Calculated properties

Q: What does PET-OMAD, quasi-harmonic to first order (on a structure that the potential relaxed and DFT didn't) give for Ta4SiO12 (I-4, #82)?
A: The average linear thermal expansion coefficient at room temperature (machine-learning potential) is 1.3 ×10⁻⁶ K⁻¹, the average linear CTE (300–1000 K, MLIP) is 2.3 ×10⁻⁶ K⁻¹, the average Grüneisen parameter at room temperature from a machine-learning potential is 0.24, the axial thermal expansivity along a at room temperature using a machine-learned force field is 1.6 ×10⁻⁶ K⁻¹, the coefficient of thermal expansion in the b direction at room temperature calculated with a machine learning interatomic potential is 1.6 ×10⁻⁶ K⁻¹ and the axial thermal expansivity (1/c)(dc/dT) at room temperature from an ML potential is 0.7 ×10⁻⁶ K⁻¹.

Task: estimate the a learned potential, quasi-harmonic to first order, on a structure that the potential relaxed and DFT didn't result for SnZr7 (P-6m2, #187).
Answer: average linear thermal expansion coefficient at room temperature (machine-learning potential) 7.3 ×10⁻⁶ K⁻¹, average linear CTE (300–1000 K, MLIP) 7.5 ×10⁻⁶ K⁻¹, average Grüneisen parameter at room temperature from a machine-learning potential 1.26, αV KT (300 K, ML potential) 2.24 MPa/K, axial thermal expansivity along a at room temperature using a machine-learned force field 7.0 ×10⁻⁶ K⁻¹ and coefficient of thermal expansion in the b direction at room temperature calculated with a machine learning interatomic potential 7.0 ×10⁻⁶ K⁻¹

Q: What does PET-OMat, quasi-harmonic to first order, on a structure that the potential relaxed and DFT didn't give for WTaTb2C3 (Cm, #8)?
A: The average linear thermal expansion coefficient at room temperature (machine-learning potential) is 6.6 ×10⁻⁶ K⁻¹, the average linear CTE (300–1000 K, MLIP) is 7.6 ×10⁻⁶ K⁻¹, the average Grüneisen parameter at room temperature from a machine-learning potential is 1.40 and the αV KT (300 K, ML potential) is 3.04 MPa/K.

Task: estimate the a learned potential, quasi-harmonic to first order, on a structure that the potential relaxed and DFT didn't result for SnZnDy (P6_3/mmc, #194).
Answer: average linear thermal expansion coefficient at room temperature (machine-learning potential) 12.1 ×10⁻⁶ K⁻¹, average linear CTE (300–1000 K, MLIP) 12.4 ×10⁻⁶ K⁻¹, average Grüneisen parameter at room temperature from a machine-learning potential 1.44, αV KT (300 K, ML potential) 2.53 MPa/K, axial thermal expansivity along a at room temperature using a machine-learned force field 10.6 ×10⁻⁶ K⁻¹ and coefficient of thermal expansion in the b direction at room temperature calculated with a machine learning interatomic potential 10.6 ×10⁻⁶ K⁻¹

Q: What does a learned potential, quasi-harmonic to first order, on a structure that the potential relaxed and DFT didn't give for NbTiLu2C4 (P2/m, #10)?
A: The average linear thermal expansion coefficient at room temperature (machine-learning potential) is 7.1 ×10⁻⁶ K⁻¹, the average linear CTE (300–1000 K, MLIP) is 8.3 ×10⁻⁶ K⁻¹, the average Grüneisen parameter at room temperature from a machine-learning potential is 1.72 and the αV KT (300 K, ML potential) is 4.44 MPa/K.

Task: estimate the a learned potential, quasi-harmonic to first order, on a structure that the potential relaxed and DFT didn't result for Cu2BaS2 (P-3m1, #164).
Answer: average linear thermal expansion coefficient at room temperature (machine-learning potential) 23.8 ×10⁻⁶ K⁻¹, average Grüneisen parameter at room temperature from a machine-learning potential 2.43, αV KT (300 K, ML potential) 4.73 MPa/K, axial thermal expansivity along a at room temperature using a machine-learned force field 31.1 ×10⁻⁶ K⁻¹, coefficient of thermal expansion in the b direction at room temperature calculated with a machine learning interatomic potential 31.1 ×10⁻⁶ K⁻¹ and axial thermal expansivity (1/c)(dc/dT) at room temperature from an ML potential 9.1 ×10⁻⁶ K⁻¹

Task: estimate the a learned potential, quasi-harmonic to first order, on a structure that the potential relaxed and DFT didn't result for Zn2V3IO12 (P21).
Answer: average linear thermal expansion coefficient at room temperature (machine-learning potential) 10.4 ×10⁻⁶ K⁻¹, average linear CTE (300–1000 K, MLIP) 11.3 ×10⁻⁶ K⁻¹, average Grüneisen parameter at room temperature from a machine-learning potential 1.12 and αV KT (300 K, ML potential) 3.16 MPa/K

Task: estimate the a learned potential, quasi-harmonic to first order, on a structure that the potential relaxed and DFT didn't result for Ti2CeO6 (C2/m, #12).
Answer: average linear thermal expansion coefficient at room temperature (machine-learning potential) 7.7 ×10⁻⁶ K⁻¹, average linear CTE (300–1000 K, MLIP) 9.1 ×10⁻⁶ K⁻¹, average Grüneisen parameter at room temperature from a machine-learning potential 1.48 and αV KT (300 K, ML potential) 3.77 MPa/K

Task: estimate the PET-OMAD, quasi-harmonic to first order (on a structure that the potential relaxed and DFT didn't) result for Hf3BN (R-3m, #166).
Answer: average linear thermal expansion coefficient at room temperature (machine-learning potential) 6.4 ×10⁻⁶ K⁻¹, average linear CTE (300–1000 K, MLIP) 7.3 ×10⁻⁶ K⁻¹, average Grüneisen parameter at room temperature from a machine-learning potential 1.30, axial thermal expansivity along a at room temperature using a machine-learned force field 6.9 ×10⁻⁶ K⁻¹, coefficient of thermal expansion in the b direction at room temperature calculated with a machine learning interatomic potential 6.9 ×10⁻⁶ K⁻¹ and axial thermal expansivity (1/c)(dc/dT) at room temperature from an ML potential 5.4 ×10⁻⁶ K⁻¹

Task: estimate the a learned potential, quasi-harmonic to first order, on a structure that the potential relaxed and DFT didn't result for CaCu4P2 (P42/mnm).
Answer: average linear thermal expansion coefficient at room temperature (machine-learning potential) 16.2 ×10⁻⁶ K⁻¹, average Grüneisen parameter at room temperature from a machine-learning potential 1.96, αV KT (300 K, ML potential) 5.22 MPa/K, axial thermal expansivity along a at room temperature using a machine-learned force field 14.6 ×10⁻⁶ K⁻¹, coefficient of thermal expansion in the b direction at room temperature calculated with a machine learning interatomic potential 14.6 ×10⁻⁶ K⁻¹ and axial thermal expansivity (1/c)(dc/dT) at room temperature from an ML potential 19.3 ×10⁻⁶ K⁻¹

Q: What does PET-OMAD, quasi-harmonic to first order (on a structure that the potential relaxed and DFT didn't) give for AlBe3AgO5 (R3m, #160)?
A: The average linear thermal expansion coefficient at room temperature (machine-learning potential) is 7.7 ×10⁻⁶ K⁻¹, the average linear CTE (300–1000 K, MLIP) is 10.6 ×10⁻⁶ K⁻¹, the average Grüneisen parameter at room temperature from a machine-learning potential is 1.42, the axial thermal expansivity along a at room temperature using a machine-learned force field is 9.4 ×10⁻⁶ K⁻¹, the coefficient of thermal expansion in the b direction at room temperature calculated with a machine learning interatomic potential is 9.4 ×10⁻⁶ K⁻¹ and the axial thermal expansivity (1/c)(dc/dT) at room temperature from an ML potential is 4.5 ×10⁻⁶ K⁻¹.

Q: What does a learned potential, quasi-harmonic to first order, on a structure that the potential relaxed and DFT didn't give for neodymium borate (Pnma, #62)?
A: The average linear thermal expansion coefficient at room temperature (machine-learning potential) is 11.4 ×10⁻⁶ K⁻¹, the average Grüneisen parameter at room temperature from a machine-learning potential is 1.70, the αV KT (300 K, ML potential) is 4.05 MPa/K, the axial thermal expansivity along a at room temperature using a machine-learned force field is 9.1 ×10⁻⁶ K⁻¹, the coefficient of thermal expansion in the b direction at room temperature calculated with a machine learning interatomic potential is 6.9 ×10⁻⁶ K⁻¹ and the axial thermal expansivity (1/c)(dc/dT) at room temperature from an ML potential is 18.2 ×10⁻⁶ K⁻¹.

Q: What does PET-OMAD, quasi-harmonic to first order (on a structure that the potential relaxed and DFT didn't) give for Heusler ScNi2Sn (Fm-3m)?
A: The average linear thermal expansion coefficient at room temperature (machine-learning potential) is 15.1 ×10⁻⁶ K⁻¹, the average linear CTE (300–1000 K, MLIP) is 15.6 ×10⁻⁶ K⁻¹, the average Grüneisen parameter at room temperature from a machine-learning potential is 2.24, the axial thermal expansivity along a at room temperature using a machine-learned force field is 15.1 ×10⁻⁶ K⁻¹, the coefficient of thermal expansion in the b direction at room temperature calculated with a machine learning interatomic potential is 15.1 ×10⁻⁶ K⁻¹ and the axial thermal expansivity (1/c)(dc/dT) at room temperature from an ML potential is 15.1 ×10⁻⁶ K⁻¹.

Task: estimate the a learned potential, quasi-harmonic to first order, on a structure that the potential relaxed and DFT didn't result for Ca3Zn4Ga7 (Immm).
Answer: average linear thermal expansion coefficient at room temperature (machine-learning potential) 22.8 ×10⁻⁶ K⁻¹, average Grüneisen parameter at room temperature from a machine-learning potential 1.79, αV KT (300 K, ML potential) 3.71 MPa/K, axial thermal expansivity along a at room temperature using a machine-learned force field 21.5 ×10⁻⁶ K⁻¹, coefficient of thermal expansion in the b direction at room temperature calculated with a machine learning interatomic potential 22.1 ×10⁻⁶ K⁻¹ and axial thermal expansivity (1/c)(dc/dT) at room temperature from an ML potential 24.8 ×10⁻⁶ K⁻¹

Task: estimate the a learned potential, quasi-harmonic to first order, on a structure that the potential relaxed and DFT didn't result for MgZn2 (P6/mmm).
Answer: average linear thermal expansion coefficient at room temperature (machine-learning potential) 24.8 ×10⁻⁶ K⁻¹, average Grüneisen parameter at room temperature from a machine-learning potential 1.76, αV KT (300 K, ML potential) 4.11 MPa/K, axial thermal expansivity along a at room temperature using a machine-learned force field 16.4 ×10⁻⁶ K⁻¹, coefficient of thermal expansion in the b direction at room temperature calculated with a machine learning interatomic potential 16.4 ×10⁻⁶ K⁻¹ and axial thermal expansivity (1/c)(dc/dT) at room temperature from an ML potential 41.6 ×10⁻⁶ K⁻¹

Q: What does a learned potential, quasi-harmonic to first order, on a structure that the potential relaxed and DFT didn't give for PdRhLuGe2 (I-4m2, #119)?
A: The average linear thermal expansion coefficient at room temperature (machine-learning potential) is 12.4 ×10⁻⁶ K⁻¹, the average Grüneisen parameter at room temperature from a machine-learning potential is 2.20, the αV KT (300 K, ML potential) is 5.06 MPa/K, the axial thermal expansivity along a at room temperature using a machine-learned force field is 20.5 ×10⁻⁶ K⁻¹, the coefficient of thermal expansion in the b direction at room temperature calculated with a machine learning interatomic potential is 20.5 ×10⁻⁶ K⁻¹ and the axial thermal expansivity (1/c)(dc/dT) at room temperature from an ML potential is -3.6 ×10⁻⁶ K⁻¹.

Q: What does PET-MAD, quasi-harmonic to first order (on a structure that the potential relaxed and DFT didn't) give for Ba(OH)2·H2O (Pm, #6)?
A: The average linear thermal expansion coefficient at room temperature (machine-learning potential) is 18.7 ×10⁻⁶ K⁻¹ and the average Grüneisen parameter at room temperature from a machine-learning potential is 0.96.

Q: What does PET-OMat, quasi-harmonic to first order (on a structure that the potential relaxed and DFT didn't) give for NiDy2As2 (R-3m, #166)?
A: The average linear thermal expansion coefficient at room temperature (machine-learning potential) is 10.5 ×10⁻⁶ K⁻¹, the average linear CTE (300–1000 K, MLIP) is 10.8 ×10⁻⁶ K⁻¹, the average Grüneisen parameter at room temperature from a machine-learning potential is 1.50, the axial thermal expansivity along a at room temperature using a machine-learned force field is 14.3 ×10⁻⁶ K⁻¹, the coefficient of thermal expansion in the b direction at room temperature calculated with a machine learning interatomic potential is 14.3 ×10⁻⁶ K⁻¹ and the axial thermal expansivity (1/c)(dc/dT) at room temperature from an ML potential is 2.9 ×10⁻⁶ K⁻¹.

Task: estimate the PET-OMAD, quasi-harmonic to first order (on a structure that the potential relaxed and DFT didn't) result for Ti3MgON3 (P4/mmm, #123).
Answer: average linear thermal expansion coefficient at room temperature (machine-learning potential) 8.5 ×10⁻⁶ K⁻¹, average linear CTE (300–1000 K, MLIP) 10.3 ×10⁻⁶ K⁻¹, axial thermal expansivity along a at room temperature using a machine-learned force field 7.4 ×10⁻⁶ K⁻¹, coefficient of thermal expansion in the b direction at room temperature calculated with a machine learning interatomic potential 7.4 ×10⁻⁶ K⁻¹ and axial thermal expansivity (1/c)(dc/dT) at room temperature from an ML potential 10.8 ×10⁻⁶ K⁻¹

Task: estimate the PET-OMAD, quasi-harmonic to first order (on a structure that the potential relaxed and DFT didn't) result for ordered Cs0.5Rb0.5F (Fd-3m, #227).
Answer: average linear thermal expansion coefficient at room temperature (machine-learning potential) 42.1 ×10⁻⁶ K⁻¹, average Grüneisen parameter at room temperature from a machine-learning potential 1.94, axial thermal expansivity along a at room temperature using a machine-learned force field 42.1 ×10⁻⁶ K⁻¹, coefficient of thermal expansion in the b direction at room temperature calculated with a machine learning interatomic potential 42.1 ×10⁻⁶ K⁻¹ and axial thermal expansivity (1/c)(dc/dT) at room temperature from an ML potential 42.1 ×10⁻⁶ K⁻¹

Task: estimate the PET-OMAD, quasi-harmonic to first order (on a structure that the potential relaxed and DFT didn't) result for AlMoZr2 (Fm-3m, #225).
Answer: average linear thermal expansion coefficient at room temperature (machine-learning potential) 8.4 ×10⁻⁶ K⁻¹, average linear CTE (300–1000 K, MLIP) 8.8 ×10⁻⁶ K⁻¹, average Grüneisen parameter at room temperature from a machine-learning potential 1.53, axial thermal expansivity along a at room temperature using a machine-learned force field 8.4 ×10⁻⁶ K⁻¹, coefficient of thermal expansion in the b direction at room temperature calculated with a machine learning interatomic potential 8.4 ×10⁻⁶ K⁻¹ and axial thermal expansivity (1/c)(dc/dT) at room temperature from an ML potential 8.4 ×10⁻⁶ K⁻¹

Task: estimate the a learned potential, quasi-harmonic to first order, on a structure that the potential relaxed and DFT didn't result for BeB2C2 (Cc, #9).
Answer: average linear thermal expansion coefficient at room temperature (machine-learning potential) 3.8 ×10⁻⁶ K⁻¹, average linear CTE (300–1000 K, MLIP) 6.3 ×10⁻⁶ K⁻¹, average Grüneisen parameter at room temperature from a machine-learning potential 0.66 and αV KT (300 K, ML potential) 1.55 MPa/K

Q: What does a learned potential, quasi-harmonic to first order, on a structure that the potential relaxed and DFT didn't give for Zn7MoLi2 (Cmmm, #65)?
A: The average linear thermal expansion coefficient at room temperature (machine-learning potential) is 19.4 ×10⁻⁶ K⁻¹, the average Grüneisen parameter at room temperature from a machine-learning potential is 1.63, the αV KT (300 K, ML potential) is 4.34 MPa/K, the axial thermal expansivity along a at room temperature using a machine-learned force field is 33.1 ×10⁻⁶ K⁻¹, the coefficient of thermal expansion in the b direction at room temperature calculated with a machine learning interatomic potential is 8.5 ×10⁻⁶ K⁻¹ and the axial thermal expansivity (1/c)(dc/dT) at room temperature from an ML potential is 16.6 ×10⁻⁶ K⁻¹.

Q: What does PET-OMAD, quasi-harmonic to first order (on a structure that the potential relaxed and DFT didn't) give for AlTcSi (P4/nmm, #129)?
A: The average linear thermal expansion coefficient at room temperature (machine-learning potential) is 8.1 ×10⁻⁶ K⁻¹, the average linear CTE (300–1000 K, MLIP) is 9.0 ×10⁻⁶ K⁻¹, the average Grüneisen parameter at room temperature from a machine-learning potential is 1.62, the axial thermal expansivity along a at room temperature using a machine-learned force field is 7.1 ×10⁻⁶ K⁻¹, the coefficient of thermal expansion in the b direction at room temperature calculated with a machine learning interatomic potential is 7.1 ×10⁻⁶ K⁻¹ and the axial thermal expansivity (1/c)(dc/dT) at room temperature from an ML potential is 10.0 ×10⁻⁶ K⁻¹.